DFT results

Q: What does DFT (r2SCAN) give for NbWCrMn in F-43m?
A: The unit cell volume is 222.1 Å³ and the number of atoms in the cell is 16.

Task: estimate the DFT-PBEsol result for Zr$_2$Ni$_2$AlSb in I-42d.
Answer: unit cell volume 428.0 Å³, number of atoms in the cell 24 and volume per atom 17.83 Å³

Q: What does DFT-PBEsol give for InGa$_4$N$_2$As$_3$ in Imm2?
A: The unit cell volume (Z = 2) is 366.4 Å³.

Q: What does DFT-PBEsol give for cubic antiperovskite Ba$_3$NBi?
A: The unit cell volume (5 atoms) is 163.5 Å³.

Q: What does r2SCAN+rVV10 give for AgGaSnS$_4$ in I-4?
A: The unit cell volume (14 atoms) is 326.8 Å³.

Q: What does MACE-MPA-0 (machine-learned potential) give for TiTaAl$_2$ in Pmmm?
A: The unit cell volume is 65.21 Å³ and the number of atoms in the cell is 4.

Q: What does r2SCAN+D4 give for Sr$_2$Ag$_2$PSb in Amm2?
A: The unit cell volume is 308.6 Å³, the number of atoms in the cell is 12 and the volume per atom is 25.72 Å³.

Q: What does r2SCAN+rVV10 give for C13H28N2O13 in P1?
A: The unit cell volume is 434.0 Å³ and the number of atoms in the cell is 56.